DFT results

compound; symmetry; functional; calculated min. direct gap [eV]; calculated Eg^SOC [eV]; calculated minimum vertical band gap in the presence of SOC [eV]
monoclinic Au₂CuKS₂; C2/m, monoclinic; hybrid DFT (HSE06); 2.42; 1.70; 2.28